DFT results

crystal; space group; method; result
Y5HfRh6; Immm; DFT (r2SCAN); "unit cell volume 467.3 Å³; number of formula units Z 2"
monoclinic CsPbVS₄; P2₁/m; r2SCAN+rVV10; unit-cell volume (Z = 2) 403.8 Å³
cubic Cs₂NaGaF₆; Fm3̄m; B3LYP; unit cell volume (40 atoms) 690.2 Å³
monoclinic Na₃Co₇O₁₄; Cm; r2SCAN+U+rVV10; volume of the unit cell (48 atoms) 521.3 Å³
cubic Ta₃V₃C; Fd3̄m; DFT (PBEsol); "cell volume V 1562 Å³; number of formula units Z 16; volume per atom 13.95 Å³"
tolbachite (CuCl₂); -; rev-vdW-DF2; "unit cell volume 128.6 Å³; number of formula units Z 2; volume per atom 21.43 Å³"
tetragonal ordered Zr₀.₅Hf₀.₅Ga₃; P4/mmm; MS2; "conventional cell volume 134.0 Å³; number of atoms in the cell 8"
monoclinic NaCd₂GaSeS₃; Cm; DFT (PBEsol); "unit cell volume 393.4 Å³; number of formula units Z 2"
RaMnO(BO3); P-6; r2SCAN+U+rVV10; "unit cell volume (7 atoms) 94.22 Å³; volume per atom 13.46 Å³"
cubic Ti₆Ta₂C₇; Fm3̄m; DFT (r2SCAN); "cell volume V 665.4 Å³; number of formula units Z 4; volume per atom 11.09 Å³"
hexagonal FrLuTe₂; P6₃/mmc; DFT (PBEsol); "unit cell volume (8 atoms) 298.4 Å³; volume per atom 37.29 Å³"
orthorhombic In₂GaBP₄; Pmm2; DFT (r2SCAN); cell volume (8 atoms) 162.9 Å³
Sr7Sn23Sb2O32; P1; DFT (r2SCAN); "cell volume 1201 Å³; number of atoms in the cell 64"
BaSm2W4O16; C2/c; hybrid DFT (HSE06); "unit cell volume 1325 Å³; number of formula units Z 4; volume per atom 14.40 Å³"
rhombohedral Ba₃Se₂F₂; R3̄m; r2SCAN+rVV10; unit-cell volume (hexagonal axes, 42 atoms) 1210 Å³
YScNiRu; F-43m; DFT (r2SCAN); "unit cell volume 283.0 Å³; number of atoms in the cell 16"
tetragonal Pd₂Au; I4/mmm; DFT (PBEsol); "unit-cell volume (6 atoms) 92.03 Å³; volume per atom 15.34 Å³"
rhombohedral ZrVC₂; R3m; MACE-MPA-0 (machine-learned potential); cell volume V (hexagonal axes, 12 atoms) 166.2 Å³
rhombohedral AlBNP; R3m; DFT (PBEsol); unit cell volume (hexagonal axes, 12 atoms) 137.3 Å³
LiGdHgPb; F-43m; DFT (r2SCAN); "unit cell volume 391.8 Å³; number of atoms in the cell 16"
Mg4Zn4S7Se; P3m1; MACE-MPA-0 (machine-learned potential); "unit cell volume 354.9 Å³; number of formula units Z 1; volume per atom 22.18 Å³"
orthorhombic La₂HfO₄; Pbam; DFT (r2SCAN); "conventional cell volume (Z = 2) 209.7 Å³; volume per atom 14.98 Å³"
hexagonal GeSiBr; P6₃/mmc; DFT (r2SCAN); "unit cell volume 313.7 Å³; number of atoms in the cell 12"
NaRbLa2O4; P-6m2; DFT (PBEsol); "cell volume V 142.4 Å³; number of atoms in the cell 8; volume per atom 17.80 Å³"
trigonal Ca₂RuGa₆; P3̄m1; DFT (r2SCAN); unit cell volume (Z = 1) 167.8 Å³
cubic LaRuSb; P2₁3; DFT (r2SCAN); unit-cell volume (Z = 4) 329.4 Å³
PdNi4; I4/mmm; DFT (PBEsol); "conventional cell volume 113.1 Å³; number of formula units Z 2"
monoclinic In₆GaAs₃Sb₄; Cm; DFT (PBEsol); "unit-cell volume 862.6 Å³; number of formula units Z 2; volume per atom 30.81 Å³"
monoclinic BaWO₄; P2₁/c; DFT (r2SCAN); "cell volume 712.8 Å³; number of formula units Z 8; volume per atom 14.85 Å³"
L21 Pd₂TiIn; -; revPBE; cell volume (16 atoms) 274.2 Å³
Ba4GeP; P4/mmm; DFT-LDA; unit-cell volume (6 atoms) 221.4 Å³
monoclinic TiWO₅; C2/m; r2SCAN+U; unit cell volume (28 atoms) 363.7 Å³